Simulation summary

| formula | space group | case | functional | remark | result |
|---|---|---|---|---|---|
| Mg2PdAu | P4/mmm | - | DFT (r2SCAN) | - | unscreened plasma energy of free electrons 7.87 eV; lowest plasmon 13.68 eV; plasmonic quality −ε1/ε2 at 633 nm 1.7; sunlight absorbed by an opaque piece 18 %; daylight through a 10 nm film 33 %; width of hyperbolic range 0.00 eV |
| Pm-3m RuAl(100) on Fm-3m MgO(100) | - | - | r2SCAN+rVV10 with HSE06 band edges | this method failed a lab check: a barrier's change between two metals on one substrate | electron barrier 3.16 eV; hole barrier 3.54 eV |
| LaAgF4 | P4/mmm | holes | HSE06 + SOC | The holes are so heavy that they may hop rather than move in bands, which the calculation assumes | Seebeck coefficient at 600 K (doping 1e+18 per cm³) 859 μV/K; Seebeck coefficient at 600 K (doping 1e+19 per cm³) 661 μV/K; Seebeck coefficient at 600 K (doping 1e+20 per cm³) 462 μV/K; Seebeck coefficient at 600 K (doping 1e+21 per cm³) 263 μV/K |
| silicon disulfide | P42/nmc | - | DFT (r2SCAN) | - | electronic permittivity by r2SCAN 4.87 |
| Sn4Se3S (100) | Pm | top layer Sn, then Se | r2SCAN+rVV10 | - | mean surface energy 0.36 J/m²; mean tensile surface stress averaged over directions 0.8 N/m |
| FeOTe | Pmma | - | r2SCAN+rVV10 | - | elastic constant (C44) 37.3 GPa; elastic constant (C55) 107 GPa; elastic constant (C66) 29.4 GPa |
| LiKS | P4/nmm | - | DFT (PBEsol) | without LO-TO splitting | highest zone-center phonon frequency 410 cm⁻¹ |
| FeNi4 | I4/m | - | DFT (r2SCAN) | - | mean Bader basin volume (Fe) 10.1 Å³; mean Bader basin volume (Ni) 10.9 Å³ |